DFT results

Fr4Sr3F10 (space group I4/mmm); DFT (r2SCAN); ΔE_hull 5 meV atom⁻¹; ρ_calc 5.69 g/cc; ΔHf (incl. SOC) -3.539 eV/atom
Ce2YTiN5 (space group Cmc21); DFT (r2SCAN); ΔE_hull 81 meV atom⁻¹; cohesive energy per atom 6.16 eV/atom; ρ_calc 6.19 g/cc